DFT results

We ran DFT-r2SCAN on C14 TiMn2 and found that its unit cell volume is 170.2 Å³ and its number of formula units Z is 4.